Q: What does GGA-PBE give for ScTaCl8 (#3) (remark: doubtful)?
A: The hole mass (harmonic mean over directions) is 2.265 m_e.